{"formula": "intermetallic Tb2Ni2Al", "sg": "No. 71", "xc": "r2SCAN meta-GGA", "plasma energy [eV]": 3.9, "root mean square Fermi speed [×10⁶ m/s]": 0.44, "states of both spins at Fermi level [per eV per atom]": 0.56, "electron phonon coupling lambda": 0.38, "transport electron phonon coupling": 0.39, "phonon energy below which half of the transport coupling lies [meV]": 14}
{"formula": "intermetallic Ba2PtCu", "sg": "No. 160", "xc": "r2SCAN meta-GGA", "plasma energy [eV]": 3.3, "root mean square Fermi speed [×10⁶ m/s]": 0.39, "states of both spins at Fermi level [per eV per atom]": 0.99, "electron phonon coupling lambda": 0.35, "transport electron phonon coupling": 0.35, "phonon energy below which half of the transport coupling lies [meV]": 8.0}